Simulation summary

Calculations on hexagonal Zr₄GaPbC₂ [No. 187] with r²SCAN yield a formation energy from the elements of -0.82 eV per atom.
Calculations on orthorhombic ZnInF₃ [No. 63] with r2SCAN+rVV10 shifted to the HSE06 gap yield an ε∞ of 31.4, an optical anisotropy Δn in the long-wavelength limit of 7.427, a birefringence Δn at 589 nm of 1.748, an energy at which direct absorption first reaches 1 per micrometre of 0.61 eV and a calculated optical absorption onset relative to Eg of 0.01 eV.